formula & space group & theory & result \\
\hline
Hf2V3Mo2 & R-3m & MACE-MPA-0 (machine-learned potential) & unit cell volume (hexagonal axes, Z = 3) 344.5 Å³ \\
AgIn$_{2}$Ni$_{2}$ & P$\bar{3}$m1 & PET-OMat-S (machine-learned potential) & unit cell volume 175.6 Å³; number of atoms in the cell 10 \\
ZrNb2V3N6 & P3m1 & PBE & unit cell volume 119.0 Å³; number of atoms in the cell 12 \\
LiSbSe$_{2}$ & R$\bar{3}$m & PET-MAD-S 1.6 (machine-learned potential) & unit cell volume (hexagonal axes) 278.0 Å³; number of atoms in the cell 12; volume per atom 23.17 Å³ \\
Li$_{2}$S$_{2}$V & P$\bar{3}$m1 & r2SCAN & unit cell volume (Z = 1) 76.75 Å³ \\
LuAl & Pm-3m & HSE06 & unit cell volume (Z = 1) 43.91 Å³ \\
α-AlHO$_{2}$ & - & r2SCAN & unit cell volume (16 atoms) 117.8 Å³; volume per atom 7.360 Å³ \\
Al$_{2}$Ni$_{3}$Zn & P4/mmm & r2SCAN & unit cell volume 69.90 Å³; number of formula units Z 1; volume per atom 11.65 Å³ \\
CrO$_{6}$SbTi & P4$_{2}$nm & r2SCAN+U & unit cell volume 192.8 Å³; number of atoms in the cell 18 \\
LiNbO$_{3}$ & I4mm & r2SCAN & unit cell volume 145.0 Å³; number of formula units Z 2 \\
Sr2AlTiS5 & Cmc21 & r2SCAN & unit cell volume 803.9 Å³; number of atoms in the cell 36 \\
Cu$_{4}$Ge$_{2}$MnNiS$_{8}$ & Amm2 & PBEsol & unit cell volume 569.3 Å³; number of formula units Z 2 \\
PdF2-type F$_{2}$Mg & - & r2SCAN & unit cell volume (12 atoms) 120.2 Å³ \\
SiSn & F-43m & GFN1-xTB (tight binding) & unit cell volume 219.6 Å³; number of formula units Z 4; volume per atom 27.45 Å³ \\
MgNi$_{6}$O$_{7}$ & R$\bar{3}$ & r2SCAN+rVV10 & unit cell volume (hexagonal axes, 42 atoms) 376.7 Å³ \\
AgCu$_{3}$Se$_{2}$ & C2/m & r2SCAN & unit cell volume 414.7 Å³; number of formula units Z 4 \\
USbS & P4/nmm & HSE06 & unit cell volume (Z = 2) 148.6 Å³; volume per atom 24.76 Å³ \\
La$_{2}$MgO$_{6}$Zr & R$\bar{3}$ & r2SCAN & unit cell volume (hexagonal axes, 30 atoms) 395.6 Å³ \\
Cl$_{6}$TeTl$_{2}$ & Fm$\bar{3}$m & LDA & unit cell volume 925.1 Å³; number of atoms in the cell 36 \\
Na3Zn2RuO6 & C2/m & r2SCAN & unit cell volume (Z = 2) 258.7 Å³ \\
FeO$_{6}$SbSc & P312 & PBE & unit cell volume 101.2 Å³; number of atoms in the cell 9 \\
CsFe$_{2}$P$_{4}$ & I4/mmm & PBEsol & unit cell volume 245.4 Å³; number of atoms in the cell 14; volume per atom 17.53 Å³ \\
Al$_{2}$Ga$_{3}$N$_{5}$ & R3m & PET-OMat-S (machine-learned potential) & unit cell volume (hexagonal axes) 339.2 Å³; number of formula units Z 3 \\
PtSn$_{3}$Ta$_{2}$ & Pmma & PBEsol & unit cell volume 240.0 Å³; number of atoms in the cell 12 \\